DFT results

r²SCAN run on ordered In0.6Ga0.4Sb [Cm] finished: mean distance from Ga to its 4 nearest neighbours = 2.680 Å